Computed values

Task: estimate the SevenNet-l3i5+D3(BJ) (machine-learned potential) result for ZrGeSi4N8 [P1].
Answer: volume of the conventional unit cell (14 atoms) 150.3 Å³

Task: estimate the r2SCAN result for Sc4OsPt3 [Im-3m].
Answer: volume of the unit cell (Z = 2) 276.6 Å³

Task: estimate the LDA result for CMn₇NV [No. 123] (remark: doubtful).
Answer: unit cell volume (Z = 1) 100.2 Å³

Task: estimate the HSE03 result for Ba3Ca3Bi2SbH3 [R32].
Answer: cell volume V (hexagonal axes) 1053 Å³ and number of formula units Z 3